Computed values

quadruple perovskite YCu3Cr4O12 (double counting: following, bands: pbesol, kelvin: 600) was studied in PBEsol+DMFT at 600 K, where its magnetic ions' share of the states at the poorer edge of the gap by DMFT, taken as 0 if there is no gap or a wide band sets it equals 0.00 %.
ScTiFe3Si (P6_3mc) (double counting: fixed, bands: pbesol, kelvin: 600) was studied in PBEsol+DMFT at 600 K with a fixed double counting, where its magnetic ions' share of the states at the poorer edge of the gap by DMFT, taken as 0 if there is no gap or a wide band sets it equals 0.00 %.
Within PBEsol+DMFT at 600 K with a fixed double counting, Ta9W3Fe14 (R3m) (double counting: fixed, bands: pbesol, kelvin: 600) is found to have a magnetic ions' share of the states at the poorer edge of the gap by DMFT, taken as 0 if there is no gap or a wide band sets it of 0.00 %.
Cu8O11 (Fdd2) (u: 8.8, double counting: following, bands: pbesol, kelvin: 600) was studied in PBEsol+DMFT at 600 K with U = 8.8 eV, where its magnetic ions' share of the states at the poorer edge of the gap by DMFT, taken as 0 if there is no gap or a wide band sets it equals 0.00 %.